Computed values

Au1 Ba1 Ga3 [I4mm, tetragonal] / r2SCAN / real permittivity ε′ at 633 nm -10 / imaginary part of the dielectric constant at a wavelength of 633 nm 14
Mg1 Sb4 Se7 [C2/m, monoclinic], n-type carriers / r2SCAN + SOC (remark: The undoped crystal's own electrons and holes change the coefficient by 10 μV/K or more up to 10¹⁸ per cm³ at 600 K and up to 10¹⁹ at 900 K, and the second set's often at heavier doping and lower temperature too. Those values hang on the gap, and on giving electrons and holes the same relaxation time. r2SCAN usually makes a gap too narrow. HSE06 gives these bands a gap of 0.57 eV) / (PF/τ)_max (300 K) 3.8 ×10¹⁰ W/(m K² s) / (PF/τ)_max (900 K) 30 ×10¹⁰ W/(m K² s)
Mn1 Mo2 N1 Sn1 [P4/mmm, tetragonal] / r2SCAN / spontaneous magnetization 0.31 T / spin polarization ratio at the Fermi level 10 %
Ba2Au6AlSi [Immm] / r2SCAN / color coordinate L* 74 / CIELAB a* 4 / b* (CIELAB color) 7 / C*ab 9